Calculated properties

1. Pt₃Al in P4/mbm: Eliashberg theory (on r2SCAN's linear response, with PBEsol's spin-orbit correction) linear specific heat coefficient γel (r2SCAN, incl. any SOC correction) 7.63 mJ/(mol K²), Tc (anisotropic Eliashberg, r2SCAN, any SOC correction included) 0.0 K, electron-phonon coupling parameter λel-ph 0.38, isotropic Eliashberg Tc (r2SCAN, SOC-corrected where applicable) 0.0 K, r2SCAN λ⟨ω²⟩ with spin-orbit correction where applied 75 meV², ω_log 11.4 meV
2. Ti₂BN in Cmcm: r2SCAN with the coupling to phonons linear specific heat coefficient γel (r2SCAN, incl. any SOC correction) 4.75 mJ/(mol K²)
3. Na3Sn2 in R-3m: Eliashberg theory (on r2SCAN's linear response, with PBEsol's spin-orbit correction) linear specific heat coefficient γel (r2SCAN, incl. any SOC correction) 6.20 mJ/(mol K²), Tc (anisotropic Eliashberg, r2SCAN, any SOC correction included) 1.8 K, electron-phonon mass enhancement parameter λ at the r2SCAN level, after any spin-orbit coupling correction 0.62, isotropic Eliashberg Tc (r2SCAN, SOC-corrected where applicable) 1.1 K, London magnetic penetration depth of the defect-free crystal (r2SCAN plus any SOC correction) 116 nm, intrinsic coherence length ξ0 (r²SCAN, SOC-corrected where applicable) 312 nm
4. HfTiC₂ in R3̄m: Eliashberg theory (on r2SCAN's linear response, with PBEsol's spin-orbit correction) linear specific heat coefficient γel (r2SCAN, incl. any SOC correction) 1.34 mJ/(mol K²), Tc (anisotropic Eliashberg, r2SCAN, any SOC correction included) 0.0 K, electron-phonon coupling parameter λel-ph 0.21, superconducting critical temperature Tc from the isotropic Eliashberg equations 0.0 K, r2SCAN λ⟨ω²⟩ with spin-orbit correction where applied 582 meV², ω_log (r2SCAN, with any SOC correction) 42.6 meV
5. Ti₂WIn in P4/mmm: Eliashberg theory (on r2SCAN's linear response, with PBEsol's spin-orbit correction) linear specific heat coefficient γel (r2SCAN, incl. any SOC correction) 8.95 mJ/(mol K²), Tc (anisotropic Eliashberg, r2SCAN, any SOC correction included) 1.1 K, electron-phonon coupling parameter λel-ph 0.44, isotropic Eliashberg Tc (r2SCAN, SOC-corrected where applicable) 0.7 K, London magnetic penetration depth of the defect-free crystal (r2SCAN plus any SOC correction) 64 nm, intrinsic coherence length ξ0 (r²SCAN, SOC-corrected where applicable) 531 nm
6. Sc₂ZrC₄ in P4/mmm, spin-orbit: if heavy: r2SCAN with the coupling to phonons linear specific heat coefficient γel (r2SCAN, incl. any SOC correction) 7.47 mJ/(mol K²)
7. ScPdIn in P6̄2m: r2SCAN with the coupling to phonons linear specific heat coefficient γel (r2SCAN, incl. any SOC correction) 6.26 mJ/(mol K²)
8. Zr₃InN in Cmcm: r2SCAN with the coupling to phonons linear specific heat coefficient γel (r2SCAN, incl. any SOC correction) 7.32 mJ/(mol K²)
9. Er₃Pd₂CuIn₃ in P6̄2m: r2SCAN with the coupling to phonons linear specific heat coefficient γel (r2SCAN, incl. any SOC correction) 19.82 mJ/(mol K²)
10. CaC₆ in R3̄m: r2SCAN with the coupling to phonons linear specific heat coefficient γel (r2SCAN, incl. any SOC correction) 6.08 mJ/(mol K²)
11. ZrNb₃In₂C₂ in P3m1: r2SCAN with the coupling to phonons linear specific heat coefficient γel (r2SCAN, incl. any SOC correction) 8.18 mJ/(mol K²)
12. Y₃Te₂Se₂ in C2/m: Eliashberg theory (on r2SCAN's linear response, with PBEsol's spin-orbit correction) linear specific heat coefficient γel (r2SCAN, incl. any SOC correction) 5.85 mJ/(mol K²), Tc (anisotropic Eliashberg, r2SCAN, any SOC correction included) 0.0 K, electron-phonon coupling parameter λel-ph 0.27, isotropic Eliashberg Tc (r2SCAN, SOC-corrected where applicable) 0.0 K, r2SCAN λ⟨ω²⟩ with spin-orbit correction where applied 65 meV², ω_log 13.3 meV
13. Sc₂WC₂ in C2/c: Eliashberg theory (on r2SCAN's linear response, with PBEsol's spin-orbit correction) linear specific heat coefficient γel (r2SCAN, incl. any SOC correction) 5.91 mJ/(mol K²), Tc (anisotropic Eliashberg, r2SCAN, any SOC correction included) 0.1 K, electron-phonon coupling parameter λel-ph 0.33, superconducting critical temperature Tc from the isotropic Eliashberg equations 0.0 K, r2SCAN λ⟨ω²⟩ with spin-orbit correction where applied 738 meV², ω_log (r2SCAN, with any SOC correction) 34.4 meV
14. MgZr₅In₃ in P6₃/mcm: r2SCAN with the coupling to phonons linear specific heat coefficient γel (r2SCAN, incl. any SOC correction) 23.73 mJ/(mol K²)
15. CuRhSe4 in P21/c, spin-orbit: if heavy: r2SCAN with the coupling to phonons linear specific heat coefficient γel (r2SCAN, incl. any SOC correction) 6.87 mJ/(mol K²)
16. Ta₂BS in P6₃/mmc: Eliashberg theory (on r2SCAN's linear response, with PBEsol's spin-orbit correction) linear specific heat coefficient γel (r2SCAN, incl. any SOC correction) 3.72 mJ/(mol K²), Tc (anisotropic Eliashberg, r2SCAN, any SOC correction included) 0.6 K, electron-phonon coupling parameter λel-ph 0.42, superconducting critical temperature Tc from the isotropic Eliashberg equations 0.6 K, London magnetic penetration depth of the defect-free crystal (r2SCAN plus any SOC correction) 46 nm, intrinsic coherence length ξ0 (r²SCAN, SOC-corrected where applicable) 1167 nm
17. Sc₃AlB in Pm3̄m, spin-orbit: if heavy: r2SCAN with the coupling to phonons linear specific heat coefficient γel (r2SCAN, incl. any SOC correction) 21.56 mJ/(mol K²)
18. Ti₂GeN in P6₃/mmc: r2SCAN with the coupling to phonons linear specific heat coefficient γel (r2SCAN, incl. any SOC correction) 6.65 mJ/(mol K²)
19. Ti₂TaGe₂ in P4/mbm: Eliashberg theory (on r2SCAN's linear response, with PBEsol's spin-orbit correction) linear specific heat coefficient γel (r2SCAN, incl. any SOC correction) 6.18 mJ/(mol K²), Tc (anisotropic Eliashberg, r2SCAN, any SOC correction included) 0.0 K, electron-phonon mass enhancement parameter λ at the r2SCAN level, after any spin-orbit coupling correction 0.24, isotropic Eliashberg Tc (r2SCAN, SOC-corrected where applicable) 0.0 K, λ × mean-squared phonon energy 151 meV², ω_log (r2SCAN, with any SOC correction) 20.8 meV
20. CoNi4Zn2Si8 in C2/m, spin-orbit: if heavy: r2SCAN with the coupling to phonons linear specific heat coefficient γel (r2SCAN, incl. any SOC correction) 14.46 mJ/(mol K²)
21. ScMgMo in P4/nmm: r2SCAN with the coupling to phonons linear specific heat coefficient γel (r2SCAN, incl. any SOC correction) 6.15 mJ/(mol K²)
22. LiCu₂Si in Fm3̄m, spin-orbit: if heavy: r2SCAN with the coupling to phonons linear specific heat coefficient γel (r2SCAN, incl. any SOC correction) 2.61 mJ/(mol K²)